Simulation summary

Formula & Symmetry & Theory & Result \\
\hline
Ba$_2$TiSnS$_6$ & #225 & LDA & unit-cell volume (40 atoms) 904.7 Å³ \\
ordered Sr$_{0.5}$Ca$_{1.5}$Rh$_3$Mg & #160 & PBEsol & cell volume V (hexagonal axes) 666.3 Å³; number of atoms in the cell 36 \\
matlockite-type BaClF & #129 & rev-vdW-DF2 & unit-cell volume (Z = 2) 138.5 Å³ \\
Ta$_2$Co$_5$NiAl$_4$ & #139 & HSE06 & cell volume 289.5 Å³; number of atoms in the cell 24 \\
RuO4 & C2/c & r2SCAN+D3(BJ) & unit-cell volume 291.0 Å³; number of formula units Z 4 \\
NbCu$_3$Al$_2$ & #194 & SevenNet-0 (machine-learned potential) & cell volume (Z = 2) 166.3 Å³ \\
RbAsS6 & P21/m & r2SCAN+rVV10 & unit cell volume (Z = 2) 430.4 Å³; volume per atom 26.90 Å³ \\
Cs2ScAgCl6 & Fm-3m & HSE06 & unit cell volume 1176 Å³; number of formula units Z 4; volume per atom 29.40 Å³ \\
MgHgCdTe$_3$ & #156 & PBEsol & conventional cell volume (Z = 2) 408.9 Å³ \\
Pb$_3$ZrSn$_2$O$_9$ & #25 & MACE-MPA-0 (machine-learned potential) & unit cell volume 219.0 Å³; number of atoms in the cell 15; volume per atom 14.60 Å³ \\
ScTa$_3$O$_9$ & #15 & r²SCAN & volume of the unit cell 932.9 Å³; number of atoms in the cell 52 \\
Ag7Cu3 & P4/mmm & EAM (force field) & volume of the unit cell (10 atoms) 154.7 Å³ \\
C$_6$H$_5$ClIN & #19 & r2SCAN+rVV10 & conventional cell volume 724.1 Å³; number of atoms in the cell 56 \\
ordered Hg$_{0.375}$Zn$_{0.625}$S$_{0.75}$Se$_{0.25}$ & #156 & Stillinger-Weber (force field) & volume of the unit cell (16 atoms) 358.3 Å³; volume per atom 22.39 Å³ \\
Li$_2$CuVO$_4$ & #33 & r2SCAN+U & unit cell volume (32 atoms) 346.2 Å³; volume per atom 10.82 Å³ \\
In7NbSe20 & P1 & r2SCAN+rVV10 & volume of the conventional unit cell (Z = 1) 787.9 Å³; volume per atom 28.14 Å³ \\